First-principles data

formula, symmetry, functional, result
rhombohedral NiRu₃Y₂, "R3̄m, rhombohedral", PET-OMAD-S (machine-learned potential), cell volume V (hexagonal axes) 299.1 Å³; number of atoms in the cell 18
tetragonal Zn₃Sn₃Se₅Te, "P4mm, tetragonal", r2SCAN meta-GGA, cell volume V 292.4 Å³; number of formula units Z 1
monoclinic Lu₃K₃Se₂S₄, "C2/m, monoclinic", CAM-B3LYP, cell volume V 639.1 Å³; number of atoms in the cell 24
BaPb5, P6/mmm, HISS, cell volume V 197.8 Å³; number of atoms in the cell 6; volume per atom 32.97 Å³
CsCaCl3, P63/mmc, r²SCAN+rVV10, cell volume V (Z = 2) 315.6 Å³
monoclinic B₂F₄, "P2₁/c, monoclinic", rev-vdW-DF2, cell volume V 163.7 Å³; number of formula units Z 2
Pt7Si, Fm-3m, DFT (PBEsol), cell volume V (Z = 4) 473.5 Å³; volume per atom 14.80 Å³
rhombohedral HgPb₅SSe₅, "R3, rhombohedral", HSE06 hybrid DFT, cell volume V (hexagonal axes) 1242 Å³; number of atoms in the cell 36; volume per atom 34.49 Å³
triclinic MgAgBO₃, "P1̄, triclinic", SevenNet-0 (machine-learned potential), cell volume V (Z = 2) 136.8 Å³
trigonal CoCl₃, "P3̄1m, trigonal", r²SCAN+rVV10, cell volume V (8 atoms) 161.0 Å³
orthorhombic Sn₂SSe, "Pmc2₁, orthorhombic", rev-vdW-DF2, cell volume V 208.1 Å³; number of formula units Z 2
monoclinic Ni₂Pd₂W, "C2/m, monoclinic", r2SCAN meta-GGA, cell volume V (Z = 2) 132.3 Å³